First-principles data

1. Ni$_2$Pt$_3$Cu$_4$ (C2/m, monoclinic): r²SCAN partial DOS of Ni 3d states at E$_F$ per eV and Ni atom 1.12, partial DOS of Pt 5d states at E$_F$ per eV and Pt atom 0.50, partial DOS of Cu 3d states at E$_F$ per eV and Cu atom 0.18
2. double perovskite Sr$_2$NiMoO$_6$ (I4/m, tetragonal), (100) facet: r2SCAN+U surface energy σ 1.10 J/m²
3. Ca3Pd9B2As (P-3m1): r²SCAN main component V$_{zz}$ of the EFG tensor at B -0.05 ×10²¹ V/m², quadrupole asymmetry parameter for boron 0.00, magnitude of the B quadrupole coupling constant 0.046 MHz, highest B NQR frequency 0.023 MHz, main component V$_{zz}$ of the EFG tensor at As -4.28 ×10²¹ V/m², quadrupole asymmetry parameter for arsenic 0.00
4. Cu$_2$NiO$_2$ (C2/c, monoclinic): r2SCAN+U and PBEsol+U position of the strongest infrared absorption band 628 cm-1, maximum IR mode intensity 601 km/mol, summed IR intensity ΣI_IR 1631 km/mol, highest polar LO phonon frequency 676 cm-1